Sn2MgSr in P4/mmm by r²SCAN => states at the Fermi level per eV per atom of its element (Sr 4d) 0.38, states at the Fermi level per eV per atom of its element (Sn 5s) 0.045, states at the Fermi level per eV per atom of its element (Sn 5p) 0.42